Simulation summary

Calculations on a neutral zirconium monovacancy (V_Zr) in Sc₂ZrAlC (space group P4/mmm) (cell size N_atoms = 30) with DFT (PBEsol) yield a density of states within about 0.4 eV of the Fermi level of 0.409 states/eV per atom.

Calculations on a neutral zirconium monovacancy (V_Zr) in La₂ScZrAs₄ (space group P2/m) (cell size N_atoms = 32) with HSE06 hybrid DFT yield a density of states within about 0.4 eV of the Fermi level of 0.160 states/eV per atom.

Calculations on NbTe2 (space group P-6m2) (-3% uniaxial strain along [1-100]) with r2SCAN+D3(BJ) yield a density of states within about 0.4 eV of the Fermi level of 0.745 states/eV per atom, an energy relative to the unstrained cell of 6.783 meV/atom and a uniaxial stress, positive in tension of -2.860 GPa.

With MS0, we obtain for Zr4FeCo (space group I422) a density of states within about 0.4 eV of the Fermi level of 0.929 states/eV per atom.

With AM05, we obtain for W₄Rh₅Zn (space group P4/mmm) a density of states within about 0.4 eV of the Fermi level of 0.511 states/eV per atom.

Calculations on scandium replacing zirconium (Sc_Zr) (14-fold site) in Zr₃Pt₅ (space group P4/mmm) (1 of 12 replaced) with DFT (PBEsol) yield a density of states within about 0.4 eV of the Fermi level of 0.471 states/eV per atom.

Calculations on Al substituting for Ni in LaNiSb2 (space group P4/nmm) (12.5% Al) with DFT (PBEsol) yield a density of states within about 0.4 eV of the Fermi level of 0.585 states/eV per atom.

Calculations on Al substituting for Mg in MgV2O4 (space group I41/amd) (1 in 4) with HSE06 hybrid DFT (remark: not the ground state) yield a density of states within about 0.4 eV of the Fermi level of 0.069 states/eV per atom, a spin polarisation near the Fermi level of 99.90 %, a net spin moment of the cell of 17 μB and a largest spin moment on one atom of 1.812 μB.

Calculations on Au6CuAl2 (space group Fmmm) with DFT (PBEsol) yield a density of states within about 0.4 eV of the Fermi level of 0.301 states/eV per atom.

With vdW-DF-C09, we obtain for ZrCu3 (space group C2/m) a density of states within about 0.4 eV of the Fermi level of 0.868 states/eV per atom.

Calculations on neutral oxygen at an interstitial site (Oᵢ) in AgCuAl₆ (space group Fm3̄m) (cell size N_atoms = 32) with DFT (PBEsol) yield a density of states within about 0.4 eV of the Fermi level of 0.353 states/eV per atom.

Calculations on arsenic replacing phosphorus (As_P) in Zr₅Sn₃P (space group P6₃/mcm) (1 of 4 replaced) with r2SCAN+SOC yield a density of states within about 0.4 eV of the Fermi level of 0.485 states/eV per atom.

With HSE06 hybrid DFT, we obtain for a neutral platinum monovacancy (V_Pt) in Mg₄YPt₂ (space group P4₂/mnm) (cell size N_atoms = 28) a density of states within about 0.4 eV of the Fermi level of 0.457 states/eV per atom.

With rev-vdW-DF2, we obtain for SrAuSi (space group P-6m2) (remark: doubtful) a density of states within about 0.4 eV of the Fermi level of 0.521 states/eV per atom.

With r2SCAN meta-GGA, we obtain for a neutral hafnium monovacancy (V_Hf) (site 2 of 3) in Hf₅Zn (space group P4/mmm) (cell size N_atoms = 24) a density of states within about 0.4 eV of the Fermi level of 1.031 states/eV per atom.

Calculations on mercury replacing gallium (Hg_Ga) in Ti₄GaC₂S (space group P6̄m2) (1 of 4 replaced) with TASK yield a density of states within about 0.4 eV of the Fermi level of 0.332 states/eV per atom.